r2SCAN gives Pr3WO6Cl3 (space group P63/m) a vibrational entropy S_vib at T = 50 K of 23 J/(mol K), a vibrational entropy S_vib at T = 100 K of 90 J/(mol K), a vibrational entropy S_vib at T = 200 K of 216 J/(mol K), a vibrational entropy S_vib at T = 298 K of 315 J/(mol K), a vibrational entropy S_vib at T = 600 K of 516 J/(mol K) and a vibrational entropy S_vib at T = 1000 K of 676 J/(mol K).
r2SCAN predicts that TcTl2F6 (space group P-3m1, trigonal) has a vibrational entropy S_vib at T = 50 K of 70.2 J/(mol K), a vibrational entropy S_vib at T = 100 K of 144.9 J/(mol K), a vibrational entropy S_vib at T = 200 K of 251.1 J/(mol K), a vibrational entropy S_vib at T = 298 K of 325.8 J/(mol K), a vibrational entropy S_vib at T = 600 K of 470.7 J/(mol K) and a vibrational entropy S_vib at T = 1000 K of 583.2 J/(mol K).
r2SCAN predicts that NbCaSbO6 (space group P-31c, trigonal) has a vibrational entropy S_vib at T = 50 K of 12.6 J/(mol K), a vibrational entropy S_vib at T = 100 K of 42.3 J/(mol K), a vibrational entropy S_vib at T = 200 K of 109.8 J/(mol K), a vibrational entropy S_vib at T = 298 K of 170.1 J/(mol K), a vibrational entropy S_vib at T = 600 K of 302.4 J/(mol K) and a vibrational entropy S_vib at T = 1000 K of 411.3 J/(mol K).
r2SCAN gives In2MnBiS6 (space group P-1, triclinic) a vibrational entropy S_vib at T = 50 K of 52 J/(mol K), a vibrational entropy S_vib at T = 100 K of 130 J/(mol K), a vibrational entropy S_vib at T = 200 K of 257 J/(mol K), a vibrational entropy S_vib at T = 298 K of 345 J/(mol K), a vibrational entropy S_vib at T = 600 K of 512 J/(mol K) and a vibrational entropy S_vib at T = 1000 K of 638 J/(mol K).
r2SCAN gives Ti5P3 (space group P63/mcm) a vibrational entropy S_vib at T = 50 K of 7.2 J/(mol K), a vibrational entropy S_vib at T = 100 K of 38.4 J/(mol K), a vibrational entropy S_vib at T = 200 K of 118.4 J/(mol K), a vibrational entropy S_vib at T = 298 K of 182.4 J/(mol K), a vibrational entropy S_vib at T = 600 K of 312.0 J/(mol K) and a vibrational entropy S_vib at T = 1000 K of 411.2 J/(mol K).
r2SCAN predicts that yttrium tetraboride (YB4) (space group P4/mbm, tetragonal) has a vibrational entropy S_vib at T = 50 K of 2.0 J/(mol K), a vibrational entropy S_vib at T = 100 K of 11.5 J/(mol K), a vibrational entropy S_vib at T = 200 K of 34.5 J/(mol K), a vibrational entropy S_vib at T = 298 K of 58.5 J/(mol K), a vibrational entropy S_vib at T = 600 K of 121.0 J/(mol K) and a vibrational entropy S_vib at T = 1000 K of 177.5 J/(mol K).
r2SCAN predicts that Mg2NiH4 (space group C2/c) has a vibrational entropy S_vib at T = 50 K of 4.9 J/(mol K), a vibrational entropy S_vib at T = 100 K of 23.1 J/(mol K), a vibrational entropy S_vib at T = 200 K of 63.7 J/(mol K), a vibrational entropy S_vib at T = 298 K of 98.7 J/(mol K), a vibrational entropy S_vib at T = 600 K of 181.3 J/(mol K) and a vibrational entropy S_vib at T = 1000 K of 256.2 J/(mol K).
Measurements on MgTe (phase not stated) find a standard entropy of 74.5 J/(mol K) (298 K). r2SCAN+rVV10 predicts that B8 magnesium telluride (MgTe) has a vibrational entropy S_vib at T = 50 K of 9.8 J/(mol K), a vibrational entropy S_vib at T = 100 K of 28.6 J/(mol K), a vibrational entropy S_vib at T = 200 K of 57.2 J/(mol K), a vibrational entropy S_vib at T = 298 K of 75.8 J/(mol K), a vibrational entropy S_vib at T = 600 K of 109.8 J/(mol K) and a vibrational entropy S_vib at T = 1000 K of 135.2 J/(mol K).